Simulation summary

K2NiF4-type SnBa2O4 by r2SCAN (remark: doubtful) -> κ_lat ⊥ c at 300 K 6.841 W m⁻¹ K⁻¹